crystal  symmetry  theory  remark  result
PtNdRa₂O₆  Fm3̄m, no. 225  HSE06  4f moments left out  magnitude of the largest Pt magnetic moment within atomic spheres 0.35 Bohr magnetons
Fe₄CuLa₃Sr₂O₁₅  R3̄m, no. 166  HSE06  -  magnitude of the largest Fe magnetic moment within atomic spheres 3.72 Bohr magnetons; magnitude of the largest Cu magnetic moment within atomic spheres 0.96 Bohr magnetons; magnitude of the largest O magnetic moment within atomic spheres 0.10 Bohr magnetons
W₃Fe₅Ca₈O₂₄  P1̄, no. 2  HSE06  -  magnitude of the largest Fe magnetic moment within atomic spheres 3.98 Bohr magnetons
AuFeSb₆  C2/m, no. 12  HSE06  -  magnitude of the largest Fe magnetic moment within atomic spheres 1.34 Bohr magnetons
SrCuF6  R-3m  HSE06  -  magnitude of the largest Cu magnetic moment within atomic spheres 0.59 Bohr magnetons; magnitude of the largest F magnetic moment within atomic spheres 0.14 Bohr magnetons
C-type CrP3O9  Cc  HSE06  -  magnitude of the largest Cr magnetic moment within atomic spheres 2.46 Bohr magnetons
Mn3B7O13Br  F-43c  HSE06  -  magnitude of the largest Mn magnetic moment within atomic spheres 4.22 Bohr magnetons
Fe2PaHfO8  I-4m2  HSE06  -  magnitude of the largest Fe magnetic moment within atomic spheres 3.66 Bohr magnetons
MnCrP₂O₈  P1, no. 1  HSE06  -  magnitude of the largest Mn magnetic moment within atomic spheres 3.28 Bohr magnetons; magnitude of the largest Cr magnetic moment within atomic spheres 2.50 Bohr magnetons
IrNa₅O₆  C2/m, no. 12  HSE06  -  magnitude of the largest Ir magnetic moment within atomic spheres 0.84 Bohr magnetons; magnitude of the largest O magnetic moment within atomic spheres 0.21 Bohr magnetons
WCeBa₂O₆  P1̄, no. 2  HSE06  -  magnitude of the largest Ce magnetic moment within atomic spheres 0.93 Bohr magnetons; magnitude of the largest W magnetic moment within atomic spheres 0.40 Bohr magnetons
LuMn2O5  Pbam  HSE06  -  magnitude of the largest Mn magnetic moment within atomic spheres 3.27 Bohr magnetons
Zn₂CuBaF₈  P1̄, no. 2  HSE06  -  magnitude of the largest Cu magnetic moment within atomic spheres 0.83 Bohr magnetons
MoTa₂O₆  P4₂/mnm, no. 136  HSE06  -  magnitude of the largest Mo magnetic moment within atomic spheres 1.26 Bohr magnetons
Rb2NaVBr6  Fm-3m  HSE06  -  magnitude of the largest V magnetic moment within atomic spheres 1.83 Bohr magnetons
Sr2Ca2CoFe3O12  Pm  HSE06  -  magnitude of the largest Fe magnetic moment within atomic spheres 3.57 Bohr magnetons; magnitude of the largest Co magnetic moment within atomic spheres 2.61 Bohr magnetons; magnitude of the largest O magnetic moment within atomic spheres 0.16 Bohr magnetons
OsCeGeH₂  Cmcm, no. 63  HSE06  -  magnitude of the largest Ce magnetic moment within atomic spheres 0.91 Bohr magnetons
OsBaO₄I  C2/m, no. 12  HSE06  -  magnitude of the largest Os magnetic moment within atomic spheres 0.31 Bohr magnetons; magnitude of the largest O magnetic moment within atomic spheres 0.18 Bohr magnetons
FeRb₃F₆  Fm3̄m, no. 225  HSE06  -  magnitude of the largest Fe magnetic moment within atomic spheres 4.12 Bohr magnetons
Ba2UN3  Cmme  HSE06  -  magnitude of the largest U magnetic moment within atomic spheres 0.28 Bohr magnetons
CrCaLi₃N₃  R3̄, no. 148  HSE06  -  magnitude of the largest Cr magnetic moment within atomic spheres 0.65 Bohr magnetons
Bi2MnInO6  P1  HSE06  -  magnitude of the largest Mn magnetic moment within atomic spheres 3.34 Bohr magnetons
Mn₃K₂Br₈  C2/m, no. 12  HSE06  -  magnitude of the largest Mn magnetic moment within atomic spheres 4.56 Bohr magnetons
Cu3Ni2RhO6  C2/m  HSE06  -  magnitude of the largest Ni magnetic moment within atomic spheres 1.64 Bohr magnetons; magnitude of the largest Rh magnetic moment within atomic spheres 0.53 Bohr magnetons; magnitude of the largest Cu magnetic moment within atomic spheres 0.30 Bohr magnetons